Computed values

We ran r²SCAN on ZnPaF6 in Fm-3m, No. 225 and found that its nearest-neighbour Zn–F distance is 2.02 Å and its nearest-neighbour Pa–F distance is 2.20 Å.
We ran r²SCAN on LuPtSn in P-62m and found that its nearest-neighbour Pt–Sn distance is 2.76 Å and its nearest-neighbour Lu–Pt distance is 2.98 Å.
When Tl3YNp2Te6 in C2/m, No. 12 is calculated with r²SCAN+rVV10, the nearest-neighbour Y–Te distance is 3.10 Å, the nearest-neighbour Np–Te distance is 3.15 Å and the nearest-neighbour Tl–Te distance is 3.43 Å.
When SrIr2SiAs in I4mm, No. 107 is calculated with r²SCAN, the nearest-neighbour Ir–Si distance is 2.37 Å, the nearest-neighbour Ir–As distance is 2.50 Å and the nearest-neighbour Sr–As distance is 3.21 Å.
We ran r²SCAN+rVV10 on Cs2HfAt6 in Fm-3m and found that its nearest-neighbour Hf–At distance is 2.94 Å and its nearest-neighbour Cs–At distance is 4.20 Å.
We ran r²SCAN+rVV10 on SrPoS3 in Pna21, No. 33 and found that its nearest-neighbour Po–S distance is 2.53 Å and its nearest-neighbour Sr–S distance is 2.96 Å.
We ran r²SCAN+rVV10 on CsRbBr2 in P4/mmm, No. 123 and found that its nearest-neighbour Cs–Br distance is 3.53 Å and its nearest-neighbour Rb–Br distance is 3.53 Å.
When La2PtZn3Ga4 in P-4m2, No. 115 is calculated with r²SCAN, the nearest-neighbour Zn–Ga distance is 2.50 Å, the nearest-neighbour Pt–Ga distance is 2.54 Å and the nearest-neighbour La–Ga distance is 3.30 Å.
We ran r²SCAN on Zr2VFe5B2 in P4/mbm, No. 127 and found that its nearest-neighbour Fe–B distance is 2.13 Å, its nearest-neighbour V–Fe distance is 2.52 Å and its nearest-neighbour Zr–B distance is 2.57 Å.
When Sn2VF6 in P-3m1 is calculated with r²SCAN+U, the nearest-neighbour Sn–F distance is 2.10 Å and the nearest-neighbour V–F distance is 2.11 Å.
We ran r²SCAN on Mn2FeZnN in P4/mmm and found that its nearest-neighbour Fe–N distance is 1.86 Å, its nearest-neighbour Mn–N distance is 1.99 Å and its nearest-neighbour Mn–Zn distance is 2.73 Å.
When Zr8Ga2C3N3 in P-3m1, No. 164 is calculated with r²SCAN, the nearest-neighbour Zr–C distance is 2.24 Å, the nearest-neighbour Zr–N distance is 2.28 Å and the nearest-neighbour Zr–Ga distance is 2.93 Å.
We ran r²SCAN on Y3Co7B2 in P63/mmc, No. 194 and found that its nearest-neighbour Co–B distance is 2.07 Å, its first-neighbor distance r(Co–Co) is 2.53 Å, its nearest-neighbour Y–B distance is 2.93 Å and its nearest-neighbour Y–Co distance is 2.93 Å.
When MoC4O4F6 in P-1, No. 2 is calculated with r²SCAN+U+rVV10, the nearest-neighbour C–O distance is 1.24 Å, the nearest-neighbour C–F distance is 1.32 Å and the nearest-neighbour Mo–O distance is 2.14 Å.
When La2Zn3Al in Imm2 is calculated with r²SCAN, the nearest-neighbour Zn–Al distance is 2.52 Å, the first-neighbor distance r(Zn–Zn) is 2.52 Å and the nearest-neighbour La–Zn distance is 3.32 Å.
We ran r²SCAN on Sr2Ru2CP2 in C2/m, No. 12 and found that its nearest-neighbour Ru–C distance is 1.87 Å, its nearest-neighbour Ru–P distance is 2.34 Å and its nearest-neighbour Sr–C distance is 2.81 Å.
When Zn2In3Ga4 in C2/m, No. 12 is calculated with r²SCAN, the nearest-neighbour Zn–Ga distance is 2.58 Å, the nearest-neighbour Zn–In distance is 2.83 Å and the nearest-neighbour In–Ga distance is 2.90 Å.
We ran r²SCAN on FeCoIr4 in Cmc21, No. 36 and found that its nearest-neighbour Co–Ir distance is 2.59 Å, its nearest-neighbour Fe–Ir distance is 2.59 Å and its first-neighbor distance r(Ir–Ir) is 2.64 Å.
We ran r²SCAN+rVV10 on Tl6I5Cl in C2/m, No. 12 and found that its nearest-neighbour Tl–Cl distance is 3.20 Å and its nearest-neighbour Tl–I distance is 3.43 Å.
We ran r²SCAN on Ag3FeF8 in P1, No. 1 and found that its nearest-neighbour Fe–F distance is 1.88 Å and its nearest-neighbour Ag–F distance is 2.11 Å.
When RbGa3S5 in P21/c, No. 14 is calculated with r²SCAN+rVV10, the nearest-neighbour Ga–S distance is 2.22 Å and the nearest-neighbour Rb–S distance is 3.38 Å.
We ran r²SCAN+rVV10 on AgBiP2Se6 in R-3, No. 148 and found that its nearest-neighbour P–Se distance is 2.19 Å, its nearest-neighbour Ag–Se distance is 2.77 Å and its nearest-neighbour Bi–Se distance is 2.95 Å.
When LaY2InO in P4/mmm, No. 123 is calculated with r²SCAN, the nearest-neighbour Y–O distance is 2.41 Å, the nearest-neighbour La–O distance is 2.52 Å and the nearest-neighbour La–In distance is 3.41 Å.
When CaNiSiO4·H2O in Cc, No. 9 is calculated with r²SCAN+U, the nearest-neighbour H–O distance is 0.99 Å, the nearest-neighbour Si–O distance is 1.62 Å, the nearest-neighbour Ni–O distance is 1.95 Å and the nearest-neighbour Ca–O distance is 2.34 Å.
When Ca8In2SiN4 in Ibam is calculated with r²SCAN, the nearest-neighbour Si–N distance is 1.75 Å, the nearest-neighbour Ca–N distance is 2.32 Å and the first-neighbor distance r(In–In) is 3.10 Å.
We ran r²SCAN on RbKCO3 in C2/c and found that its nearest-neighbour C–O distance is 1.29 Å, its nearest-neighbour K–O distance is 2.67 Å and its nearest-neighbour Rb–O distance is 2.94 Å.
When Rb3Ag2MnBr8 in P-3m1 is calculated with r²SCAN+U+rVV10, the nearest-neighbour Ag–Br distance is 2.49 Å, the nearest-neighbour Mn–Br distance is 2.60 Å and the nearest-neighbour Rb–Br distance is 3.22 Å.
When HfTiAl in P63/mmc, No. 194 is calculated with r²SCAN, the nearest-neighbour Ti–Al distance is 2.68 Å and the first-neighbor distance r(Hf–Hf) is 2.91 Å.
When Ta2NbGa in P4/mmm, No. 123 is calculated with r²SCAN, the nearest-neighbour Ta–Ga distance is 2.82 Å and the nearest-neighbour Ta–Nb distance is 2.82 Å.
When Na6InCl8 in Fm-3m is calculated with r²SCAN, the nearest-neighbour In–Cl distance is 2.76 Å and the nearest-neighbour Na–Cl distance is 2.82 Å.
We ran r²SCAN on CaSiN2 in Pbca and found that its nearest-neighbour Si–N distance is 1.73 Å and its nearest-neighbour Ca–N distance is 2.40 Å.
We ran r²SCAN on BaMnRuAs2 in I-4m2, No. 119 and found that its nearest-neighbour Mn–As distance is 2.46 Å, its nearest-neighbour Ru–As distance is 2.46 Å and its nearest-neighbour Ba–As distance is 3.42 Å.